MoKCs2BrF5 (space group I4mm), -3% biaxial strain in the (001) plane
functional: DFT-HSE06
lattice constant a: 6.503 Å
lattice constant c: 11.72 Å
density: 3.859 g/cm³
mean distance to the nearest neighbour: 2.361 Å
shortest distance from Cs to its first shell of neighbours: 2.984 Å
longest distance from Cs to its first shell of neighbours: 2.984 Å

Mn5Si3-type Zr5Si3 (space group P63/mcm), Bi substituting for Zr (8-fold site), 10% Bi
functional: DFT-r2SCAN
lattice constant a: 8.076 Å
lattice constant c: 5.596 Å
mean distance from the doped site to its 8 nearest neighbours: 2.930 Å
change in volume per atom: 2.481 %